DFT results

Formula	Space group	Functional	Volume of the unit cell (Z = 4) [Å³]
GdSi	Pnma	r²SCAN+D3	175.2